First-principles data

Formula  Space group  System  Functional  Remark  Result
CaGe2NbO7  C2, monoclinic  -  r2SCAN  -  bulk over shear modulus 3.11; longitudinal sound speed 6.52 km/s; transverse sound speed 3.09 km/s; mean sound speed 3.48 km/s; Debye temperature 439 K; minimum lattice thermal conductivity 1.3 W/(m K)
Zn2WO4  C2/c, monoclinic  fluorine dopant on an oxygen site (F_O), 8f (0.15, 0.29, 0.68), growth conditions giving the lowest defect formation energy  r2SCAN with HSE06 band edges  further charges may be stable  formation energy with Fermi level at valence band top (charge +1) 0.12 eV; formation energy with Fermi level at valence band top (charge 0) 0.94 eV; formation energy with Fermi level at valence band top (charge -1) 1.96 eV
MgIn2SiO6  R3, rhombohedral  -  PBEsol  -  calculated smallest direct gap 2.337 eV
Rb4Au3Br  P4/mmm, tetragonal  -  full matrix elements in PBEsol, on HSE06's bands  -  hole mobility from full matrix elements 74 cm²/(V s)
LiTlNpF6  P-31c  -  r2SCAN+U  -  magnetic moment 0.33 μB per atom
GaB2  P6/mmm, hexagonal  same cell size and shape as AlB2  rVV10  -  lowest optical phonon at the zone centre (negative if imaginary) 160.8 cm⁻¹
Cs2PbO3  Cmcm, orthorhombic  free carriers (electrons)  r2SCAN + spin-orbit coupling  -  Seebeck coefficient at 900 K (doping 1e+18 per cm³) -564 μV/K; Seebeck coefficient at 900 K (doping 1e+19 per cm³) -367 μV/K; Seebeck coefficient at 900 K (doping 1e+20 per cm³) -184 μV/K; Seebeck coefficient at 900 K (doping 1e+21 per cm³) -64 μV/K
TlYbS2  R-3m, rhombohedral  -  r2SCAN  -  gap slope with pressure -14.8 meV/GPa; calculated gap slope with log volume 0.71 eV; calculated least direct gap slope with log volume 0.17 eV; log moment slope with log volume 0.29; hydrostatic bulk modulus 48.1 GPa
HfZrO4  Pc  Al on Zr's site next to Y on Zr's site, an ordered alloy  HSE06  -  transition level above valence band (0/-2) 1.46 eV; transition level below conduction band (0/-2) 4.13 eV
RbZnBP2O8  P-1, triclinic  -  r2SCAN  -  electron mass (at 7° from [111]) 0.54 m_e; electron mass (at 18° from b) 0.56 m_e; electron mass (at 18° from [10−1]) 0.62 m_e
Ba2Pd6InB  R-3m, rhombohedral  -  r2SCAN  -  electrons per atom (filled shells, In 5p) 2.3; band centre from the Fermi level (filled shells, In 5p) -2.51 eV; electrons per atom (filled shells, B 2p) 2.5; band centre from the Fermi level (filled shells, B 2p) -4.17 eV
AgAuF4(100) with a MoN(10-10) overlayer  -  -  r2SCAN+rVV10 with HSE06 band edges  this method failed a lab check: a barrier's change between two metals on one substrate  electron barrier 1.31 eV; hole barrier 0.99 eV
BaMgTe2  Pnma, orthorhombic  vacant magnesium site (Va_Mg)  r2SCAN+rVV10 with HSE06 band edges  -  transition level above valence band (-1/-2) 0.65 eV; transition level below conduction band (-1/-2) 1.30 eV
ZrTi3Pd12  P4/mmm, tetragonal  -  r2SCAN  -  plasma frequency 2.28 eV; rms Fermi velocity 3.11 ×10⁵ m/s; resistivity times mean free path 37.3 ×10⁻¹⁶ Ω m²; lowest plasma frequency 1.93 eV; highest plasma frequency 2.44 eV; resistivity times mean free path along best axis 33.1 ×10⁻¹⁶ Ω m²
Li4(O2)3  Cc, monoclinic  -  r2SCAN  -  resistivity times mean free path along worst axis 220 ×10⁻¹⁶ Ω m²; spin polarisation of current -100 %
Nb2PdSn  Immm, orthorhombic  -  r2SCAN  -  bulk modulus 174 GPa
TiMnRuAl  F-43m, cubic  (110) surface plane, film 4.2 angstroms in thickness  PBEsol+DMFT  -  calculated band gap 0.00 eV
Pt2Al  Pnma, orthorhombic  -  r2SCAN  -  elastic constant (C44) 61.9 GPa; elastic constant (C55) 43.1 GPa; elastic constant (C66) 82.1 GPa
Sc3Zr3RuBi2  P-62m, hexagonal  -  r2SCAN  -  plasma frequency 1.96 eV; rms Fermi velocity 1.94 ×10⁵ m/s; resistivity times mean free path 26.8 ×10⁻¹⁶ Ω m²; lowest plasma frequency 1.88 eV; highest plasma frequency 2.10 eV; resistivity times mean free path along best axis 24.3 ×10⁻¹⁶ Ω m²
KNaPb2Br6  R3  -  PBEsol  -  static dielectric constant 15.9
Nb2AuSn  P4/mmm, tetragonal  -  r2SCAN  metallic, and in good metals electrons carry most of the heat  bulk over shear modulus 3.51; longitudinal sound speed 4.55 km/s; transverse sound speed 2.07 km/s; mean sound speed 2.33 km/s; Debye temperature 263 K; minimum lattice thermal conductivity 0.69 W/(m K)
TiMnRhGe  F-43m, cubic  under biaxial strain of +1.6% in the (001) plane, other dimensions fixed  r2SCAN  -  calculated smallest direct gap 0.457 eV
YNiNS  R-3m, rhombohedral  -  LDA  -  density of states within about 0.2 eV of the Fermi level 0.570 states/eV per atom
SrPd2GeP  I4mm  -  r2SCAN-L  -  volume 19.0 Å³ per atom
TlIBr5  P-1  -  r2SCAN+rVV10  -  band centre from the valence band top (filled shells, Br 4p) -1.80 eV
Pr5As2O10Cl  C2/m  -  HSE06  -  electronic permittivity 3.89; refractive index 1.97; birefringence 0.085; reflectance below the gap 0.107; electronic polarisability 34.6 Å³ per formula unit
K5BaNb6O18  P-3m1, trigonal  -  r2SCAN  -  shear modulus 115 GPa; Young's modulus 286 GPa
Pd3Zn4  Immm, orthorhombic  -  r2SCAN  -  absorption of a small sphere in water (400 to 700 nm) 26 μm²/μm³; absorption of a small sphere in water (700 to 1350 nm) 4.0 μm²/μm³
BeNi2Si  P4/mmm, tetragonal  -  HSE12s  -  calculated band gap 0.00 eV
Heusler Co2HfGa  -  -  r2SCAN  -  elastic constant (C11) 266 GPa; elastic constant (C12) 113 GPa; elastic constant (C44) 110 GPa
YOF  P21/c  Zr on Y's site, in the growth that favours it most  r2SCAN with HSE06 band edges  -  formation energy with Fermi level at valence band top (charge +1) -4.04 eV; formation energy with Fermi level at valence band top (charge -1) 7.35 eV; formation energy with Fermi level at valence band top (charge -2) 13.62 eV; formation energy with Fermi level at valence band top (charge -3) 20.14 eV
Y7Pd2S2  -  (010) slab, about 15 Å thick, orientation given in the ordered crystal's axes, with bismuth in place of the outermost yttrium  PBEsol  -  mean distance to the nearest neighbour 2.760 Å; height between the outermost atoms 14.71 Å; distance from a replaced site to the nearest atom of the rest of the film 2.775 Å